First-principles data

Task: estimate the GGA-PBEsol result for TaTiNi10 (C2/m).
Answer: cell volume V (24 atoms) 268.6 Å³

Task: estimate the PET-OMat-S (machine-learned potential) result for CoMo (Pm-3m) (remark: not the ground state).
Answer: cell volume V (Z = 1) 26.91 Å³ and volume per atom 13.45 Å³

Q: What does GGA-PBEsol give for Ca2SnS3 (Immm)?
A: The volume of the unit cell (Z = 2) is 276.7 Å³ and the volume per atom is 23.06 Å³.

Task: estimate the HSE result for Lu2GaAlO6 (P31m).
Answer: unit-cell volume (30 atoms) 346.5 Å³